* Cd₇Hg₈SbO₁₆ in C2/m: HSE06 cell volume 1060 Å³, number of formula units Z 2
* Na3InCl6 in P63/mcm: r2SCAN+rVV10 cell volume V (Z = 2) 542.2 Å³, volume per atom 27.11 Å³